DFT results

SnInCu [P4mm, #99] by GGA-PBEsol -> energy of formation 0.09 eV per atom